DFT results

## Rb2Mn(SO4)F3 [P21/c]
r2SCAN+U results
me* (⊥ bc): 20 mₑ

## K2UO2I4 [C2/m]
r2SCAN+rVV10 results
b-axis electron effective mass: 9.6 mₑ
effective mass of electrons at an angle of 25° to [101]: 49 mₑ

## CH4N5Cl [Cc]
r2SCAN+rVV10 results
effective mass mn* for electrons 2° away from the a axis: 1.3 mₑ
electron effective mass along a direction 2° from the reciprocal axis c*: 42 mₑ

## CsYP2Se4S3 [C2]
r2SCAN+rVV10 results
me* (12° from a*): 0.30 mₑ
b-axis electron effective mass: 0.70 mₑ
electron effective mass along a direction 12° from [001]: 3.3 mₑ

## AuRhSe2 [R-3m]
r²SCAN results
effective mass of conduction electrons within the a–b plane: 0.35 mₑ
effective electron mass in the c direction: 0.22 mₑ

## K3OsN3 [Cmcm]
r²SCAN results
effective electron mass in the c direction: 2.7 mₑ
b-axis electron effective mass: 5.3 mₑ
electron effective mass me* along the a direction: 12 mₑ

## CeScS3 [Pnma]
r²SCAN results
electron effective mass me* along the a direction: 15 mₑ
effective electron mass in the c direction: 20 mₑ
b-axis electron effective mass: 20 mₑ

## C8H9NO [P-1]
r2SCAN+rVV10 results
effective mass of electrons at an angle of 16° to [01−1]: 0.97 mₑ
effective mass of electrons at an angle of 3° to [011]: 2.3 mₑ
me* (13° from a*): 5.8 mₑ

## Tl2InSbBr6 [R3]
r2SCAN+rVV10 results
effective mass of conduction electrons within the a–b plane: 1.7 mₑ
effective electron mass in the c direction: 0.89 mₑ

## PbHfO3 [Pbam]
r²SCAN results
effective electron mass in the c direction: 0.25 mₑ
b-axis electron effective mass: 0.45 mₑ
electron effective mass me* along the a direction: 0.53 mₑ

## Ag4SiP8 [I41/a]
r²SCAN results
effective mass of conduction electrons within the a–b plane: 0.36 mₑ
effective electron mass in the c direction: 0.40 mₑ

## Sc11Nb3O24 [P1]
r²SCAN results
conduction-band effective mass at 7° to the b direction: 7.1 mₑ
electron effective mass along a direction 12° from [001]: 14 mₑ
me* (⊥ bc): 23 mₑ

## NiP2Se6 [C2]
r2SCAN+rVV10 results
me* (8° from a*): 1.0 mₑ
electron effective mass along a direction 8° from [001]: 1.1 mₑ
b-axis electron effective mass: 1.3 mₑ

## WH2Br6 [C2/c]
r2SCAN+U+rVV10 results
effective electron mass in the c direction: 6.2 mₑ

## TlMgTeI [P3m1]
r2SCAN+rVV10 results
effective mass of conduction electrons within the a–b plane: 0.58 mₑ
effective electron mass in the c direction: 0.28 mₑ

## CsYCoCl6 [C2]
r2SCAN+U+rVV10 results
b-axis electron effective mass: 29 mₑ
effective mass mn* for electrons 4° away from the a axis: 49 mₑ

## Ba2VN3 [Cmcm]
r²SCAN results
effective electron mass in the c direction: 0.22 mₑ
b-axis electron effective mass: 1.2 mₑ
electron effective mass me* along the a direction: 2.3 mₑ

## YCoF5 [C2/c]
r2SCAN+U results
electron effective mass me* along the a direction: 43 mₑ

## ScInCrF6 [C2]
r2SCAN+U results
effective mass of electrons at an angle of 20° to [101]: 4.3 mₑ
effective mass of electrons at an angle of 21° to [10−1]: 15 mₑ
b-axis electron effective mass: 21 mₑ

## LiScI4 [C2/m]
r2SCAN+rVV10 results
b-axis electron effective mass: 0.46 mₑ
effective mass of electrons at an angle of 30° to [101]: 23 mₑ

## Ba2ThPoO6 [R-3]
r²SCAN results
effective mass of conduction electrons within the a–b plane: 1.3 mₑ
effective electron mass in the c direction: 0.76 mₑ

## KZrF5·H2O [P21/c]
r²SCAN results
electron effective mass me* along the a direction: 8.5 mₑ

## LiBa4CuO4(CO3)2 [I-42m]
r²SCAN results
effective mass of conduction electrons within the a–b plane: 1.5 mₑ

## Bi2Sn3S6 [C2/m]
r2SCAN+rVV10 results
b-axis electron effective mass: 0.17 mₑ
me* (12° from a*): 0.19 mₑ
electron effective mass along a direction 12° from [001]: 1.5 mₑ

## C2H5NaO6P2Zn [P21/c]
r2SCAN+rVV10 results
electron effective mass along a direction 5° from [001]: 0.59 mₑ
b-axis electron effective mass: 0.77 mₑ
me* (5° from a*): 0.82 mₑ

## Na4GaIr3S8 [R-3m]
r²SCAN results
effective mass of conduction electrons within the a–b plane: 0.38 mₑ
effective electron mass in the c direction: 0.93 mₑ

## C12H10Mn2N4O10 [P21/c]
r2SCAN+rVV10 results
me* (4° from a*): 12 mₑ
b-axis electron effective mass: 15 mₑ
electron effective mass along a direction 4° from [001]: 29 mₑ

## GdBi2O4I [P4/mmm]
r²SCAN results
effective mass of conduction electrons within the a–b plane: 0.19 mₑ
effective electron mass in the c direction: 0.52 mₑ

## SrCa3Br8 [R-3m]
r2SCAN+rVV10 results
effective mass of conduction electrons within the a–b plane: 0.76 mₑ
effective electron mass in the c direction: 1.1 mₑ

## Ho3GaO6 [Cmc21]
r²SCAN results
effective electron mass in the c direction: 0.43 mₑ
electron effective mass me* along the a direction: 0.46 mₑ
b-axis electron effective mass: 0.47 mₑ

## Ca3Y3AgS8 [R-3m]
r²SCAN results
effective mass of conduction electrons within the a–b plane: 0.50 mₑ
effective electron mass in the c direction: 0.52 mₑ

## Sr5Bi3N [I4/mcm]
r2SCAN+rVV10 results
effective mass of conduction electrons within the a–b plane: 0.45 mₑ
effective electron mass in the c direction: 2.3 mₑ